First-principles data

PBEsol+U predicts that CaSc2ZrO6 in R-3 has a cell volume (hexagonal axes) of 417.7 Å³ and a number of formula units Z of 3.
r2SCAN+rVV10 predicts that MoTaSe4 in C2/m has a unit cell volume of 257.3 Å³, a number of atoms in the cell of 12 and a volume per atom of 21.44 Å³.
PET-MAD-S 1.6 (machine-learned potential) predicts that LiTaF6 in C2/m has a unit-cell volume of 221.8 Å³ and a number of atoms in the cell of 16.
r2SCAN+U predicts that CuZnAsO4 in P31 has a volume of the unit cell (21 atoms) of 298.0 Å³ and a volume per atom of 14.19 Å³.